According to PBEsol, VInO4 (space group Cmmm) has a unit cell volume of 135.0 Å³, a number of formula units Z of 2 and a volume per atom of 11.25 Å³.

At the r²SCAN level, VAgCs2S4 (space group Fddd) shows a unit cell volume of 2024 Å³ and a number of atoms in the cell of 64.

At the r²SCAN level, Mn5SiB2 (space group I4/mcm) shows a unit cell volume of 324.2 Å³ and a number of atoms in the cell of 32.

At the r²SCAN level, Pt10GaTiP2 (space group I4/mmm) shows a unit cell volume (Z = 2) of 424.6 Å³ and a volume per atom of 15.17 Å³.

According to WC, NiAs-type NbS (space group P63/mmc) has a unit cell volume (Z = 2) of 61.69 Å³.

At the optB86b-vdW level, Cu2ZnSnSe4 (space group I-42m) shows a unit cell volume of 374.4 Å³, a number of atoms in the cell of 16 and a volume per atom of 23.40 Å³.

At the r2SCAN+rVV10 level, Bi3O4Cl (space group P4/mmm) shows a unit cell volume of 137.8 Å³ and a number of atoms in the cell of 8.

According to PBE+D3, Cd2SSe (space group P3m1) has a unit cell volume of 108.4 Å³ and a number of formula units Z of 1.